DFT results

NbPdNi2Si4 (Pm) was studied in GGA-PBEsol, where its cell volume equals 105.1 Å³ and its number of formula units Z equals 1.
Rh₄MgSc₃ (Im-3m) was studied in r²SCAN, where its unit cell volume equals 256.3 Å³, its number of formula units Z equals 2 and its volume per atom equals 16.02 Å³.
Al₆CaKSi₂ (P4/mmm) was studied in GGA-PBE, where its cell volume V equals 228.7 Å³, its number of atoms in the cell equals 10 and its volume per atom equals 22.87 Å³.
Within GGA-PBEsol, MnPt7 (I4/mmm) is found to have a unit cell volume (16 atoms) of 236.1 Å³ and a volume per atom of 14.76 Å³.
LaGa2Sb (P4/mmm) was studied in rev-vdW-DF2, where its volume of the unit cell equals 96.09 Å³ and its number of formula units Z equals 1.
Within r2SCAN+rVV10, BaMgSiS4 (I-4) is found to have a unit cell volume of 354.1 Å³, a number of atoms in the cell of 14 and a volume per atom of 25.29 Å³.
K3NaIr8Zn4Ge8 (P4mm) was studied in r2SCAN+rVV10, where its unit cell volume equals 466.1 Å³, its number of formula units Z equals 1 and its volume per atom equals 19.42 Å³.
Within revPBE, Cu₂Co (P-3m1) is found to have a cell volume of 35.74 Å³ and a number of formula units Z of 1.
Within SOGGA, PtTe₂ (platinum ditelluride) (Pa-3) is found to have a conventional cell volume of 281.4 Å³ and a number of formula units Z of 4.
TiPbS₃ (P4mm) was studied in r²SCAN, where its unit cell volume (Z = 1) equals 122.4 Å³.
Within PET-OMat-S (machine-learned potential), diamond cubic elemental silicon (Fd-3m) is found to have a cell volume (8 atoms) of 163.4 Å³ and a volume per atom of 20.42 Å³.
Within PET-OMAD-S (machine-learned potential), ZnAuBa (Cmcm) is found to have a cell volume (Z = 4) of 324.2 Å³.
ordered Cd₀.₅Mg₀.₅S₀.₅Se₀.₅ (P3m1) was studied in GGA-PBEsol, where its unit-cell volume (4 atoms) equals 101.6 Å³.
Within PET-OMat-S (machine-learned potential), ordered AlP₀.₅As₀.₂₅Sb₀.₂₅ (Amm2) is found to have a volume of the unit cell (16 atoms) of 378.6 Å³.
Tl2CdCl4 (I4/mmm) was studied in r²SCAN, where its unit cell volume (Z = 2) equals 424.9 Å³.
Hf₃Sb (I-4) was studied in r²SCAN, where its unit cell volume (32 atoms) equals 710.7 Å³.